First-principles data

Compound  Space group  Theory  Remark  Net magnetic moment per formula unit [μB]
MnMoN2  P63/mmc  WC  not the ground state  4.91
AcN (actinium nitride)  Fm3̄m, No. 225  r2SCAN+rVV10  -  0.00
VCr₃Se₃S₃  P1, No. 1  HISS  not the ground state  11.0
Cs₃FeS₃  P6̄2m, No. 189  r2SCAN  -  0.00